DFT results

| Crystal | Space group | Theory | Result |
|---|---|---|---|
| Ac3Cu2GaO9 | P-3m1 | r²SCAN | energy of formation -2.48 eV/atom |
| ZrBa₆S₈ | Fm3̄m, No. 225 | PBEsol | longitudinal speed of sound in a polycrystal 4.389 km/s; transverse speed of sound in a polycrystal 2.492 km/s; elastic Debye temperature 260.3 K |
| Nb₂TaSi₂ | P4/mbm, No. 127 | r²SCAN | permittivity at 633 nm (ε1) 0.30; permittivity at 633 nm (ε2) 23 |
| CuPtZr₄ | P4/mmm, No. 123 | r²SCAN | electrons per atom (filled shells, Zr 4d) 3.1; band centre from the Fermi level (filled shells, Zr 4d) -1.76 eV; electrons per atom (filled shells, Pt 5d) 8.9; band centre from the Fermi level (filled shells, Pt 5d) -4.07 eV; electrons per atom (filled shells, Cu 3d) 9.7; band centre from the Fermi level (filled shells, Cu 3d) -3.29 eV |